Simulation summary

Formula	Space group	Method	Remark	Result
rhombohedral GeInTe	#166	HSE06 hybrid DFT	-	unit cell volume (hexagonal axes) 593.8 Å³; number of formula units Z 6; volume per atom 32.99 Å³
CuCoSnSe4	Imma	HSE06 hybrid DFT	-	cell volume V (28 atoms) 585.3 Å³
tetragonal I$_6$Li$_2$PbSn	#123	GGA-PBEsol	-	unit cell volume (Z = 1) 465.2 Å³; volume per atom 46.52 Å³
monoclinic CoNi$_2$PtSi$_4$	#6	GGA-PBEsol	-	unit cell volume 99.90 Å³; number of atoms in the cell 8
tetragonal Cd$_2$HfO$_6$Zr	#123	GGA-PBE	-	unit cell volume 140.1 Å³; number of atoms in the cell 10; volume per atom 14.01 Å³
tetragonal BrF$_5$Sc$_2$	#123	r2SCAN meta-GGA	-	unit cell volume 151.0 Å³; number of formula units Z 1; volume per atom 18.88 Å³
rhombohedral CuLuO$_2$	#166	HSE06 hybrid DFT	-	volume of the unit cell (hexagonal axes, Z = 3) 176.0 Å³
tetragonal Ag$_2$Au$_2$Ba$_3$Li$_2$	#139	GGA-PBE	-	volume of the conventional unit cell 513.7 Å³; number of formula units Z 2; volume per atom 28.54 Å³
NiCuSn2	P-3m1	r2SCAN meta-GGA	-	volume of the unit cell 70.86 Å³; number of atoms in the cell 4
cubic boron arsenide	-	MACE-MPA-0 (machine-learned potential)	-	volume of the conventional unit cell 111.0 Å³; number of atoms in the cell 8; volume per atom 13.88 Å³
monoclinic molybdenum sulfide selenide	#12	PET-OMat-S+D3(BJ) (machine-learned potential)	-	unit cell volume 447.2 Å³; number of formula units Z 8
orthorhombic Ag$_3$Zn$_5$	#65	GGA-PBEsol	-	conventional cell volume (16 atoms) 238.4 Å³
tetragonal Mo$_6$PtRh	#123	PET-MAD-S 1.6 (machine-learned potential)	-	unit cell volume (Z = 1) 122.1 Å³; volume per atom 15.26 Å³
V2SbS	R3m	GGA-PBEsol	-	unit cell volume (hexagonal axes, 12 atoms) 189.9 Å³; volume per atom 15.82 Å³
tetragonal Hf$_4$RuV	#123	r2SCAN meta-GGA	not the ground state	unit cell volume (6 atoms) 114.9 Å³
ZrTiAs2	P63mc	GGA-PBEsol	-	unit cell volume 146.4 Å³; number of atoms in the cell 8